## CsYMnSe3 [Cmcm, #63]
r2SCAN+rVV10 shifted to the HSE06 gap results
static refractive index n(0): 2.26
electronic contribution to the dielectric constant: 5.10
refractive index at 589 nm: 2.40
double refraction at long wavelengths: 0.168
double refraction for 589 nm light: 0.241
Abbe no.: 11